At the r2SCAN + SOC level, Ca5Ga2Sb6 [Pbam] (remark: The undoped crystal's own electrons and holes change the coefficient by 10 μV/K or more up to 10¹⁹ per cm³ at 300 K, up to 10²⁰ at 600 K and up to 10²⁰ at 900 K, and the second set's often at heavier doping and lower temperature too. Those values, of which some even have their sign reversed, hang on the gap, and on giving electrons and holes the same relaxation time. r2SCAN usually makes a gap too narrow. HSE06 gives these bands a gap of 0.30 eV) shows a ratio of c-axis electrical conductivity to relaxation time at 300 K without doping of 1.1 ×10¹⁸ per Ω m s, a ratio of c-axis electrical conductivity to relaxation time at 600 K without doping of 7.0 ×10¹⁸ per Ω m s and a ratio of c-axis electrical conductivity to relaxation time at 900 K without doping of 15 ×10¹⁸ per Ω m s. At the HSE06 + SOC level, SiTe [Cm] shows a ratio of electrical conductivity to relaxation time along the highest-conductivity axis at 600 K without doping of 0.0033 ×10¹⁸ per Ω m s, a ratio of electrical conductivity to relaxation time along the highest-conductivity axis at 900 K without doping of 0.12 ×10¹⁸ per Ω m s, a second-highest principal conductivity over scattering time at 600 K without doping of 0.00092 ×10¹⁸ per Ω m s, a second-highest principal conductivity over scattering time at 900 K without doping of 0.033 ×10¹⁸ per Ω m s, an undoped electrical conductivity normalised by relaxation time τ (third principal axis, 600 K) of 0.00022 ×10¹⁸ per Ω m s and an undoped electrical conductivity normalised by relaxation time τ (third principal axis, 900 K) of 0.0080 ×10¹⁸ per Ω m s. According to r2SCAN + SOC, PtGeSe [Pca21] (remark: The undoped crystal's own electrons and holes change the coefficient by 10 μV/K or more up to 10¹⁸ per cm³ at 600 K and up to 10¹⁹ at 900 K, and the second set's often at heavier doping and lower temperature too. Those values, of which some even have their sign reversed, hang on the gap, and on giving electrons and holes the same relaxation time. r2SCAN usually makes a gap too narrow. HSE06 gives these bands a gap of 0.86 eV) has a ratio of a-axis electrical conductivity to relaxation time at 300 K without doping of 1.8e-05 ×10¹⁸ per Ω m s, a ratio of a-axis electrical conductivity to relaxation time at 600 K without doping of 0.022 ×10¹⁸ per Ω m s, a ratio of a-axis electrical conductivity to relaxation time at 900 K without doping of 0.32 ×10¹⁸ per Ω m s, a σbb/τ at zero doping and T = 300 K of 1.7e-05 ×10¹⁸ per Ω m s, a σbb/τ at zero doping and T = 600 K of 0.021 ×10¹⁸ per Ω m s and a σbb/τ at zero doping and T = 900 K of 0.30 ×10¹⁸ per Ω m s. According to r2SCAN + SOC, Sr2IrNbO6 [C2/m] (remark: The undoped crystal's own electrons and holes change the coefficient by 10 μV/K or more up to 10¹⁸ per cm³ at 900 K, and the second set's often at heavier doping and lower temperature too. Those values hang on the gap, and on giving electrons and holes the same relaxation time. r2SCAN usually makes a gap too narrow. HSE06 gives these bands a gap of 2.55 eV) has an intrinsic σ/τ at 900 K of 0.0039 ×10¹⁸ per Ω m s. At the r2SCAN + SOC level, Tc2P3 [C2/m] (remark: The undoped crystal's own electrons and holes change the coefficient by 10 μV/K or more up to 10²¹ per cm³ at 300 K, up to 10²¹ at 600 K and up to 10²¹ at 900 K, and the second set's often at heavier doping and lower temperature too. Those values hang on the overlap, and on giving electrons and holes the same relaxation time. r2SCAN can close a real gap. HSE06 gives these bands no gap) shows an intrinsic σ/τ at 300 K of 130 ×10¹⁸ per Ω m s, an intrinsic σ/τ at 600 K of 130 ×10¹⁸ per Ω m s and an intrinsic σ/τ at 900 K of 130 ×10¹⁸ per Ω m s. According to r2SCAN + SOC, hexagonal WSi2 [P6222] (remark: The undoped crystal's own electrons and holes change the coefficient by 10 μV/K or more up to 10¹⁹ per cm³ at 300 K, up to 10²⁰ at 600 K and up to 10²⁰ at 900 K, and the second set's often at heavier doping and lower temperature too. Those values, of which some even have their sign reversed, hang on the gap, and on giving electrons and holes the same relaxation time. HSE06 gives these bands a gap of 0.41 eV) has an intrinsic σ/τ at 300 K of 0.39 ×10¹⁸ per Ω m s, an intrinsic σ/τ at 600 K of 2.7 ×10¹⁸ per Ω m s and an intrinsic σ/τ at 900 K of 7.1 ×10¹⁸ per Ω m s. At the r2SCAN + SOC level, K2P2S6 [Immm] shows an intrinsic σ/τ at 900 K of 9.6e-05 ×10¹⁸ per Ω m s. At the r2SCAN + SOC level, In2AlSb3 [I-4m2] (remark: The undoped crystal's own electrons and holes change the coefficient by 10 μV/K or more up to 10¹⁹ per cm³ at 900 K, and the second set's often at heavier doping and lower temperature too. Those values hang on the gap, and on giving electrons and holes the same relaxation time. r2SCAN usually makes a gap too narrow. HSE06 gives these bands a gap of 0.70 eV) shows a ratio of a-axis electrical conductivity to relaxation time at 300 K without doping of 4.8e-05 ×10¹⁸ per Ω m s, a ratio of a-axis electrical conductivity to relaxation time at 600 K without doping of 0.018 ×10¹⁸ per Ω m s, a ratio of a-axis electrical conductivity to relaxation time at 900 K without doping of 0.17 ×10¹⁸ per Ω m s, a ratio of c-axis electrical conductivity to relaxation time at 600 K without doping of 0.014 ×10¹⁸ per Ω m s and a ratio of c-axis electrical conductivity to relaxation time at 900 K without doping of 0.13 ×10¹⁸ per Ω m s. At the r2SCAN + SOC level, CdZnTe2 [P-4m2] shows a ratio of a-axis electrical conductivity to relaxation time at 600 K without doping of 3.7e-05 ×10¹⁸ per Ω m s, a ratio of a-axis electrical conductivity to relaxation time at 900 K without doping of 0.0030 ×10¹⁸ per Ω m s, a ratio of c-axis electrical conductivity to relaxation time at 600 K without doping of 3.4e-05 ×10¹⁸ per Ω m s and a ratio of c-axis electrical conductivity to relaxation time at 900 K without doping of 0.0028 ×10¹⁸ per Ω m s. At the r2SCAN + SOC level, CaYBiSe4 [P2/m] shows an intrinsic σ/τ at 600 K of 3.1e-05 ×10¹⁸ per Ω m s and an intrinsic σ/τ at 900 K of 0.0041 ×10¹⁸ per Ω m s. At the HSE06 + SOC level, BaAu2GeSe2S2 [C2] shows an intrinsic σ/τ at 900 K of 0.0010 ×10¹⁸ per Ω m s. According to r2SCAN + SOC, tin sesquisulfide [P21/m] (remark: The undoped crystal's own electrons and holes change the coefficient by 10 μV/K or more up to 10¹⁸ per cm³ at 600 K and up to 10¹⁹ at 900 K, and the second set's often at heavier doping and lower temperature too. Those values, of which some even have their sign reversed, hang on the gap, and on giving electrons and holes the same relaxation time. r2SCAN usually makes a gap too narrow. HSE06 gives these bands a gap of 0.95 eV) has a ratio of electrical conductivity to relaxation time along the highest-conductivity axis at 600 K without doping of 0.046 ×10¹⁸ per Ω m s, a ratio of electrical conductivity to relaxation time along the highest-conductivity axis at 900 K without doping of 0.46 ×10¹⁸ per Ω m s, a second-highest principal conductivity over scattering time at 300 K without doping of 3.8e-05 ×10¹⁸ per Ω m s, a second-highest principal conductivity over scattering time at 600 K without doping of 0.029 ×10¹⁸ per Ω m s and a second-highest principal conductivity over scattering time at 900 K without doping of 0.37 ×10¹⁸ per Ω m s.